crystal & space group & method & result & experiment \\
\hline
Fe4 Ge1 Ni15 & P4/mmm, tetragonal & r2SCAN meta-GGA & energy above hull 7 meV/atom; cohesive energy 4.76 eV/atom; states at Fermi level 0.60 per eV per atom; unenhanced Sommerfeld coefficient 28.4 mJ/(mol K²); density 8.96 g/cm³ & - \\
Na3SbSe3 & P213 & r2SCAN+rVV10 & vibrational entropy (50 K) 45.5 J/(mol K); vibrational entropy (100 K) 119.7 J/(mol K); vibrational entropy (200 K) 223.3 J/(mol K); vibrational entropy (298 K) 289.1 J/(mol K); vibrational entropy (600 K) 409.5 J/(mol K); vibrational entropy (1000 K) 497.7 J/(mol K) & - \\
SrCl$_2$·2H$_2$O & C2/c, monoclinic & r2SCAN+rVV10 & vibrational entropy (50 K) 18.9 J/(mol K); vibrational entropy (100 K) 58.5 J/(mol K); vibrational entropy (200 K) 128.7 J/(mol K); vibrational entropy (298 K) 180.9 J/(mol K); vibrational entropy (600 K) 290.7 J/(mol K); vibrational entropy (1000 K) 382.5 J/(mol K) & standard entropy 218 J/(mol K) for SrCl2(H2O)2 (298 K) \\
Ba4 Hf3 O10 & I4/mmm, tetragonal & r2SCAN, harmonic, at constant volume & harmonic heat capacity at 298 K by r2SCAN 357 J/(mol K) & - \\